formula  space group  system  method  remark  result
IrZnZr2  No. 11  -  r2SCAN  metallic, and in good metals electrons carry most of the heat  B/G ratio 2.52; longitudinal wave speed c_L 4.62 km s⁻¹; transverse speed of sound 2.35 km s⁻¹; average elastic wave velocity v_m 2.64 km s⁻¹; θ_Debye 296 K; minimum lattice thermal conductivity κ_min 0.74 W/(m·K)
Br8Na6V  No. 225  -  r²SCAN+U+rVV10  -  atomic volume 27 Å^3/atom
MgPd5Pt6  Immm  -  r2SCAN  -  ε_2^inter(0.5 eV) 142; ε_2^inter(0.75 eV) 79; ε_2^inter(1 eV) 57; ε_2^inter(1.25 eV) 43; ε_2^inter(1.5 eV) 33; ε_2^inter(2 eV) 20
CdCoOS  -  film, in (100) orientation,, about 11 Å thick (on the ordered crystal's own axes), with Zn for the outermost Cd  HSE06  doubtful: the cells may differ in a second way, such as a distortion that only some of them made, so their differences needn't come from the stated change  calculated band gap E_g 1.0 eV
Nb3Ti2Zn3  No. 47  -  r2SCAN  -  ΔE_f -0.1 eV per atom
AlAsNiPd4  No. 123  -  r2SCAN  -  ε_2^inter(3 eV) 11; ε_2^inter(5 eV) 5.8
Al8CoSc2  No. 123  -  r2SCAN  -  ΔE_f -0.5 eV per atom
B2 AlRu  -  Ba as a dilute alloying solute  r2SCAN  it replaces Al  dissolution enthalpy under solute-saturated conditions 4.69 eV; volume change 12.8 Å³ per solute atom; strongest impurity–vacancy binding energy (vacancy on a neighbouring site) 1.21 eV
Al3Cu2Zr2  No. 63  -  r2SCAN  -  reflectivity at 450 nm 47 %; reflectivity at 550 nm 48 %; reflectivity at 633 nm 53 %; reflectivity at 650 nm 55 %
N3ScW  No. 11  W_Sc center  r²SCAN with HSE06 band edges  -  trap level E_t − E_v (+3/+2) 1.55 eV; trap depth E_c − E_t (+3/+2) 1.03 eV; trap level E_t − E_v (+2/+1) 1.75 eV; trap depth E_c − E_t (+2/+1) 0.84 eV; trap level E_t − E_v (+1/-1) 2.23 eV; trap depth E_c − E_t (+1/-1) 0.36 eV
NbNiO4  No. 12  -  r2SCAN  -  ΔE_f -2.1 eV per atom
BiGeSbTe4  -  freestanding sheet  GLLB-SC  -  harmonic average of the effective mass of holes over crystal directions 0.547 m0
AuPdTe4  No. 10  -  r²SCAN+rVV10  -  shear modulus 28.3 GPa; elastic modulus (E) 68.7 GPa; Poisson's ratio 0.21; ρ 8.72 g/cc; bulk modulus of elasticity 35.9 GPa; A_U 1.4
a-ZrO2 with a Co3Ti metal gate  -  -  r2SCAN  a learned potential made the glass  metal work function after separation from the dielectric 3.98 eV; work of adhesion W_ad for rigid separation 2.94 J/m2
MgO6Pd2Pt  No. 65  H_i center  r²SCAN with HSE06 band edges  -  trap level E_t − E_v (+1/0) 0.47 eV; trap depth E_c − E_t (+1/0) 0.02 eV
CdSeTe4Zn4  No. 44  at 300 K  r²SCAN+rVV10  -  size of cubic forces relative to harmonic forces in per cent for classical thermal motion 22; percent of heat-carrying phonon scattering due to four-phonon processes 17; coherence contribution to lattice thermal conductivity in percent 2